Computed values

1. ZrFeIr4Zn2 in P4/mmm: r2SCAN plasma frequency 3.57 eV, Fermi velocity v_F (rms) 6.02 ×10⁵ m/s, bulk resistivity × electron mean free path 23.9 ×10⁻¹⁶ Ω m², minimum plasma frequency 3.40 eV, largest principal plasma frequency 3.66 eV, figure of merit ρλ along the optimal transport axis 23.1 ×10⁻¹⁶ Ω m²
2. monoclinic Th2OsAg in P21/m, monoclinic: r2SCAN plasma frequency 3.94 eV, Fermi velocity v_F (rms) 4.95 ×10⁵ m/s, bulk resistivity × electron mean free path 16.8 ×10⁻¹⁶ Ω m², minimum plasma frequency 3.64 eV, largest principal plasma frequency 4.14 eV, figure of merit ρλ along the optimal transport axis 15.2 ×10⁻¹⁶ Ω m²
3. tetragonal MnBeSe2 in I-42d, tetragonal: CAM-B3LYP (remark: not the ground state) theoretical E_g 4.9 eV
4. W-Al amorphous alloy (30 at.% Al, balance W): r2SCAN (remark: a learned potential made the glass; some cells are partly ordered) harmonic specific heat at 500 K 0.177 kJ/(kg K), harmonic specific heat at 600 K 0.179 kJ/(kg K)
5. hexagonal Bi(CO3)F in P-62m, hexagonal: r2SCAN 2p orbital population per O atom (occupied states) 4.8, occupied O 2p band centre relative to the VBM -3.23 eV, 2p orbital population per F atom (occupied states) 5.6, occupied F 2p band centre relative to the VBM -3.90 eV
6. KNO3 phase IV in Pnma: r2SCAN E_above_hull 15 meV/atom, cohesive energy per atom 3.88 eV/atom, theoretical density 2.32 g/cc [measured: cohesive energy = 1804.1 kJ/mol (enthalpy of atomisation at 298.15 K), density = 2.1 g/cm³ (niter, orthorhombic)]
7. monoclinic iridium tribromide in C2/m, monoclinic: r2SCAN+rVV10 E_above_hull 0.0 meV/atom, cohesive energy per atom 3.40 eV/atom, theoretical density 6.85 g/cc, formation energy with SOC -0.383 eV/atom [measured: cohesive energy = 3.06 eV per atom (heats of formation), density = 6.82 g/cm³ (monoclinic, 298 K), formation enthalpy = -33.1 kcal/mol (298 K)]
8. orthorhombic La2Pd3Si in Pmm2, orthorhombic: r2SCAN bulk modulus K 89 GPa